Simulation summary

Crystal; Space group; Functional; Lowest Γ-point optical phonon frequency (r2SCAN, negative if imaginary) [cm^-1]; r2SCAN wavenumber of the highest optical mode at Γ excluding the non-analytical term [cm^-1]; r2SCAN minimum phonon frequency ω_min over cell-doubling modes (< 0 if imaginary) [cm^-1]; Largest imaginary phonon frequency (r2SCAN, given as negative, 0 if none) [cm^-1]; Highest phonon frequency calculated with r2SCAN [cm^-1]; r²SCAN mean phonon frequency [cm^-1]
monoclinic LiBiBr4; C2/m; r²SCAN+rVV10, harmonic; 45; 245; 18; 0; 278; 110